DFT results

crystal, space group, system, theory, remark, result
NpCu₃Br₈, R-3m, -, r2SCAN+rVV10, -, net magnetization 0.074 T; spin polarization ratio at the Fermi level 100 %
CoTa₇, Pm-3, "+1.5% biaxial strain in the (001) plane, other dimensions held", r²SCAN, -, DOS near E_F (about ±0.2 eV) 0.933 states/eV per atom; ΔE vs. the undeformed cell 11.13 meV atom⁻¹; average of the two in-plane principal stresses (tension taken as positive) 6.747 GPa
Au₂GeSb, R3m, -, GGA-PBEsol, -, atomic volume 21.3 A^3/atom
CeTl₂As₂O₆, C2/m, -, r2SCAN+rVV10, -, average volume of thallium atoms by Bader partitioning 27.4 Å^3; average volume of cerium atoms by Bader partitioning 15.9 Å^3; average volume of arsenic atoms by Bader partitioning 15.2 Å^3; average volume of oxygen atoms by Bader partitioning 14.7 Å^3
Pd5Pt6Bi, Immm, -, r²SCAN, -, palladium 4d occupation number per atom 9.3; barycentre of the filled part of the Pd 4d band referenced to the Fermi energy -2.68 eV; platinum 5d occupation number per atom 9.0; barycentre of the filled part of the Pt 5d band referenced to the Fermi energy -2.95 eV; bismuth 6s occupation number per atom 1.7; barycentre of the filled part of the Bi 6s band referenced to the Fermi energy -11.51 eV
C₄₈H₂₆S₂, C2, -, HSE, -, calculated energy gap 2.70 eV
Zr₂MgAs₂, P4/mbm, -, r²SCAN, -, d_NN(Mg–As) 2.79 Å; d_NN(Zr–As) 2.79 Å
ordered Si₀.₅Ge₀.₂₅Sn₀.₂₅, Fmm2, -, r²SCAN, -, distance from Ge to its farthest first-shell neighbor 2.591 Å
Tl2TeI2Cl4, I4/m, -, r2SCAN+rVV10, -, "electron DOS effective mass 2.6 m_0; 300 K effective density of conduction-band states N_C 1e+20 per cm³; energy offset of the second conduction band from the first 0.90 eV; hole effective mass m_h* 1.3 m_0; m*_DOS,h 1.3 m_0; effective DOS N_v (T = 300 K) 3.6e+19 per cm³"
TaNb2HfN4, Pmm2, -, GGA-PBEsol, without LO-TO splitting, highest-frequency Γ mode without LO–TO splitting 574 cm⁻¹
Li2PaPuCl8, P-1, -, r2SCAN+U, -, barycentre of the filled part of the Pu 5f band referenced to the Fermi energy -1.03 eV; chlorine 3p occupation number per atom 5.4; barycentre of the filled part of the Cl 3p band referenced to the Fermi energy -5.11 eV
amorphous Hf₂Si₂N₂O₅, -, "C interstitial (Cᵢ), mean over sites", HSE, this method failed its lab check in oxides; a learned potential made the glass; often metastable, ε(2-/3-) − E_v 4.44 eV; E_c − ε(2-/3-) -0.06 eV; ε(+/-) − E_v 2.44 eV; E_c − ε(+/-) 1.94 eV
PuAgLi₂Br₈, P-1, -, r2SCAN+U, -, total magnetic moment per atom 0.00 μB/atom
ZrTiN, Pmmn, -, r²SCAN, -, ε_2^inter(3 eV) 10; ε_2^inter(5 eV) 8.4
CoSrSeO₆, C2, -, r2SCAN+U, -, ΔE_f -1.51 eV/atom
zinc-blende InAs, F-43m, Sr on In's site, r2SCAN+rVV10 with HSE06 band edges, -, number of unpaired electrons (q = 0) 1; number of unpaired electrons (q = -1) 0.00